We ran r2SCAN on orthorhombic NaIOF2 (Cmcm, no. 63) and found that its volume of the unit cell is 351.4 Å³ and its number of atoms in the cell is 20.

When hexagonal CsScTe2 (P6_3/mmc, no. 194) is calculated with PBE, the volume of the unit cell (8 atoms) is 291.8 Å³.

We ran PBEsol on orthorhombic Al4PAs2Sb (Aem2, no. 39) and found that its volume of the unit cell is 758.7 Å³ and its number of atoms in the cell is 32.

We ran r2SCAN on rhombohedral ScAlN2 (R3m, no. 160) and found that its volume of the unit cell (hexagonal axes) is 149.5 Å³ and its number of formula units Z is 3.